formula; space group; method; result
C13H8Br2INO; P-1; r2SCAN+rVV10; "number of 2p electrons per nitrogen atom in filled states 3.5; occupied N 2p band centre relative to the VBM -4.33 eV; number of 5p electrons per iodine atom in filled states 4.9; occupied I 5p band centre relative to the VBM -1.72 eV; number of 4p electrons per bromine atom in filled states 5.0; occupied Br 4p band centre relative to the VBM -2.78 eV"
CrCmO4; I4122; r2SCAN+U; "energy above the ground-state hull 0.0 meV/atom; ρ_calc 7.15 g/cm³; M_tot 8 μB per formula unit; formation enthalpy with spin-orbit coupling -2.662 eV per atom"
Cs2CdSnI6; Fm-3m; r2SCAN+rVV10; "distance between the nearest cadmium and iodine atoms 2.96 angstrom; distance between the nearest tin and iodine atoms 3.08 angstrom; distance between the nearest cesium and iodine atoms 4.27 angstrom"
C16H13ClOS; Cc; r2SCAN+rVV10; "number of 3p electrons per sulfur atom in filled states 3.8; occupied S 3p band centre relative to the VBM -3.07 eV; number of 3p electrons per chlorine atom in filled states 5.1; occupied Cl 3p band centre relative to the VBM -4.10 eV"